DFT results

formula, symmetry, functional, density of states within about 0.2 eV of the Fermi energy [states/eV per atom]
Ga2PtAgTi2, "P-6m2, #187", r2SCAN+SOC, 0.737